Calculated properties

crystal, symmetry, system, method, result
Cs4Sb2S5, C2, -, "a learned potential, quasi-harmonic to first order, on a structure that the potential relaxed and DFT didn't", "MLIP-predicted CLTE at T = 300 K, averaged over the three axes 26.5 ×10⁻⁶ K⁻¹; average Grüneisen parameter at 300 K from a machine-learning potential 1.17; thermal pressure coefficient αK_T at 300 K (MLIP) 1.22 MPa/K"
MgTiNb₂S₆, No. 8, -, DFT (r2SCAN), crystallographic density Dx 3.95 g/cm³; E_compound − E_competing phases 62 meV per atom; cohesive energy 5.12 eV atom⁻¹; electronic density of states at the Fermi level N(EF) 0.45 per eV per atom
Li₅Zr₂, No. 166, -, PET-OMat-S (machine-learned potential), bulk modulus B0 27 GPa
potassium ferrate(V), No. 62, "double counting: following, kelvin: 600", PBEsol+DMFT at 600 K, "proportion of states on the magnetic ions at the poorer edge of the DMFT band gap, defined as 0 if the gap is absent or set by a broad band 0.0 %"
6R-lead iodide, No. 166, hydrogen interstitial defect (Hᵢ), "the study of a defect (r2SCAN+rVV10, against HSE06's band edges)", "formation energy of the defect with the Fermi level at mid-gap, under growth conditions that favour it 2.11 eV"
NaNbSe₂, No. 194, -, "r2SCAN, averaged at 300 K", average hole effective mass 0.76 m_0
MgCoMnF6, C2/m, -, r2SCAN+U, maximum local magnetic moment 4.25 μ_B; saturation magnetization 0.54 T; energy by which FM order is favored over the best competing order -11 meV per magnetic atom
RuCuAl₄, No. 166, "(112̄0) surface, t_film = 4.1 Å", DFT (PBEsol), surface energy 1.54 J/m2
LaOs₂RhB₂, No. 65, (010) surface, DFT (r2SCAN), E_vac − EF 2.55 eV
ordered Ge₀.₇₅Si₀.₂₅, No. 115, under uniaxial strain of +3% in the [001] direction, Tersoff (force field), mean atomic volume 22.2 Å^3/atom
BaCaB₄O₈, No. 3, -, hybrid DFT (HSE06), calculated lowest direct bandgap 6.59 eV
ScZrOs₂, No. 225, -, DFT (r2SCAN), calculated E_gap 0.00 eV